DFT results

EAM (force field) run on AuFePd2 (#123) finished: unit cell volume (4 atoms) = 58.05 Å³
PBE run on Au4Ca3 (#51) finished: unit cell volume = 350.1 Å³, number of formula units Z = 2
r2SCAN run on InVO4 (I41/a) finished: unit cell volume = 262.7 Å³, number of formula units Z = 4
PBEsol run on antifluorite Mg2Ge (Fm-3m) finished: unit cell volume (12 atoms) = 257.2 Å³, volume per atom = 21.43 Å³